First-principles data

According to r2SCAN, Ir2Zn5Ga (Immm) has a volume of the conventional unit cell (16 atoms) of 249.1 Å³.
At the PBEsol level, Ca6CTeCl6 (P4/mmm) shows a volume of the conventional unit cell of 359.0 Å³ and a number of atoms in the cell of 14.
At the r2SCAN level, InGaF4 (Cmcm) shows a volume of the conventional unit cell of 378.5 Å³ and a number of formula units Z of 4.
According to r2SCAN, NbCo2Pt (I-4m2) has a volume of the conventional unit cell (8 atoms) of 108.5 Å³ and a volume per atom of 13.56 Å³.
According to r2SCAN, MoZnInF6 (P312) has a volume of the conventional unit cell (9 atoms) of 153.6 Å³.
According to SevenNet-0 (machine-learned potential), Ca2ZrSnO6 (I4/m) has a volume of the conventional unit cell of 266.0 Å³ and a number of formula units Z of 2.
At the PBEsol level, CoPd4Al5 (P4/mmm) shows a volume of the conventional unit cell of 135.3 Å³ and a number of atoms in the cell of 10.
According to WC, rock-salt YN (Fm-3m) has a volume of the conventional unit cell (Z = 4) of 115.1 Å³ and a volume per atom of 14.39 Å³.